First-principles data

Calculations on Mo2Si (space group P-31m) (+0.75% biaxial strain in the (0001) plane) with PBEsol+DMFT yield an electronic heat capacity coefficient γ of 3.012 mJ/(mol K²).

With r2SCAN meta-GGA, we obtain for tetragonal Nb2Ru3Al (space group P4/mmm) an energy above hull of 94 meV/atom, a cohesive energy of 6.40 eV/atom, a states at Fermi level of 0.66 per eV per atom, an unenhanced Sommerfeld coefficient of 9.36 mJ/(mol K²) and a density of 9.54 g/cm³.